Computed values

When a MoB2(01-12) (R-3m) contact to HfO2(111) (Fm-3m) is calculated with r2SCAN+rVV10 with HSE06 band edges (remark: this method failed a lab check: a barrier's change between two metals on one substrate), the n-type SBH is 1.95 eV and the p-type SBH is 3.48 eV.